{"formula": "HoMnO4", "sg": "I41/amd", "xc": "r2SCAN+rVV10", "unit cell volume [Å³]": 306.2, "number of formula units Z": 4}
{"formula": "Sr-Pt-Zn compound Sr₃Pt₃Zn₂", "sg": "Cmcm", "xc": "r2SCAN", "volume of the conventional unit cell [Å³]": 739.2, "number of formula units Z": 4}
{"formula": "YbCrTeO₆", "sg": "P3̄1c", "xc": "r2SCAN+U", "volume of the conventional unit cell [Å³]": 216.4, "number of formula units Z": 2, "volume per atom [Å³]": 12.02}
{"formula": "FeGa2Cl8", "sg": "C2/c", "xc": "r2SCAN+U+rVV10", "unit-cell volume [Å³]": 1104, "number of atoms in the cell": 44}
{"formula": "Gd-211 (BaGd₂CuO₅)", "sg": "Pnma", "xc": "r2SCAN", "conventional cell volume (Z = 4) [Å³]": 508.7}
{"formula": "Ca₆Y₇Sb₃O₂₄", "sg": "P1̄", "xc": "r2SCAN", "unit cell volume (Z = 1) [Å³]": 534.0, "volume per atom [Å³]": 13.35}
{"formula": "W-Ru-Pt compound W₅RuPt₄", "sg": "P4/mmm", "xc": "PET-OMAD-S (machine-learned potential)", "volume of the unit cell [Å³]": 149.5, "number of atoms in the cell": 10}
{"formula": "Hg3BeS4", "sg": "P63mc", "xc": "r2SCAN+rVV10", "unit-cell volume [Å³]": 354.1, "number of formula units Z": 2}
{"formula": "Nb-Rh-Al compound NbRh₂Al", "sg": "P4/mmm", "xc": "PET-OMAD-S (machine-learned potential)", "unit cell volume [Å³]": 57.00, "number of formula units Z": 1}
{"formula": "TiRuSi4", "sg": "F222", "xc": "r2SCAN", "unit-cell volume [Å³]": 313.9, "number of atoms in the cell": 24}
{"formula": "barium thorium sulfide Ba₂ThS₆", "sg": "P4₂/nmc", "xc": "PET-OMat-S (machine-learned potential)", "cell volume V [Å³]": 498.7, "number of atoms in the cell": 18}
{"formula": "Co-Ag-Cu compound Co₃AgCu₃", "sg": "Imm2", "xc": "PBEsol", "unit-cell volume (Z = 2) [Å³]": 164.3, "volume per atom [Å³]": 11.74}
{"formula": "Mn-Fe compound Mn₂Fe₃", "sg": "C2/m", "xc": "MACE-MPA-0 (machine-learned potential)", "unit cell volume (Z = 2) [Å³]": 110.7}
{"formula": "rubidium chromium telluride Rb₃CrTe₄", "sg": "I4̄3m", "xc": "SevenNet-l3i5 (machine-learned potential)", "volume of the unit cell (16 atoms) [Å³]": 674.1}
{"formula": "iron oxide Fe₄O₅", "sg": "Cmcm", "xc": "r2SCAN+U", "unit cell volume (Z = 4) [Å³]": 361.4}
{"formula": "hafnium tantalum oxide HfTa₃O₈", "sg": "Immm", "xc": "PBE", "cell volume (24 atoms) [Å³]": 293.0, "volume per atom [Å³]": 12.21}
{"formula": "lithium niobium hydride Li₂NbH₇", "sg": "I4/mmm", "xc": "r2SCAN", "volume of the unit cell (40 atoms) [Å³]": 344.0}
{"formula": "SnO", "sg": "Cmc21", "xc": "LDA", "volume of the unit cell [Å³]": 269.6, "number of formula units Z": 8, "volume per atom [Å³]": 16.85}
{"formula": "titanium tin oxide TiSnO₄", "sg": "I4̄m2", "xc": "rigid-ion Morse (force field)", "cell volume V (Z = 2) [Å³]": 147.8, "volume per atom [Å³]": 12.32}
{"formula": "NaCaSnCl₃F₂", "sg": "Cm", "xc": "r2SCAN", "cell volume (Z = 2) [Å³]": 408.3}
{"formula": "HgPbS2", "sg": "Cm", "xc": "BEEF-vdW", "unit-cell volume [Å³]": 504.0, "number of atoms in the cell": 16}
{"formula": "rhombohedral GST-124", "xc": "r2SCAN+rVV10", "volume of the conventional unit cell (hexagonal axes) [Å³]": 652.5, "number of atoms in the cell": 21}
{"formula": "La-Ir-Sn compound LaIrSn", "sg": "Pnma", "xc": "r2SCAN", "unit-cell volume (Z = 4) [Å³]": 279.2}
{"formula": "La-Ru-Zn compound LaRu₂Zn₃", "sg": "P6/mmm", "xc": "r2SCAN", "volume of the conventional unit cell [Å³]": 102.7, "number of atoms in the cell": 6}